Crystal	Symmetry	Method	Result
monoclinic ScNb2O6	P21/c, #14	r2SCAN meta-GGA	net magnetic moment μ 0.11 μB per atom
CaAs2O6	P63/mcm	r2SCAN meta-GGA	number of electrons in occupied 4s states per As atom 0.7; occupied As 4s band centre relative to the VBM -9.14 eV; number of electrons in occupied 4p states per As atom 1.2; occupied As 4p band centre relative to the VBM -5.05 eV; number of electrons in occupied 2p states per O atom 5.0; occupied O 2p band centre relative to the VBM -2.27 eV